DFT results

Within DFT-r2SCAN, CaSiZn [Cmcm] is found to have a unit cell volume (12 atoms) of 252.6 Å³. Within optB88-vdW, ZrSnPt3Se10 [P3m1] is found to have a unit cell volume of 358.6 Å³ and a number of formula units Z of 1. C14H22Cl2Cu2N4O2 [P-1] was studied in rVV10, where its cell volume (Z = 1) equals 429.2 Å³. Sn2S3Se [P1] was studied in HSE06+D3, where its unit-cell volume equals 147.3 Å³ and its number of formula units Z equals 1. Within DFT-HSE06, Ca5LiO9V3 [P1] is found to have a cell volume (Z = 1) of 210.6 Å³. double perovskite CuIrO6Sr2 was studied in DFT-r2SCAN, where its volume of the unit cell (20 atoms) equals 245.2 Å³ and its volume per atom equals 12.26 Å³. Within DFT-PBE, O6Sb2W [P21/c] is found to have a unit-cell volume of 253.1 Å³ and a number of formula units Z of 2. Within DFT-r2SCAN, MgPdPt [Cmmm] is found to have a unit-cell volume (12 atoms) of 185.3 Å³ and a volume per atom of 15.44 Å³.